CrP2S6 (R3) by HSE06 -> calculated band gap in one spin channel 3.23 eV
Ca3WN3 (P6_3/m) by HSE06 -> calculated band gap in one spin channel 2.64 eV